First-principles data

Q: What does r2SCAN+U with independent particles and HSE06's gap, at 589 nm give for iron aluminum fluoride (FeAlF5) (Immm, No. 71) (gap: HSE06, wavelength: 589, thickness: 500)?
A: The refractive index at 589 nm, if that lies below the direct gap is 1.44 and the birefringence at 589 nm, if that lies below the direct gap is 0.002.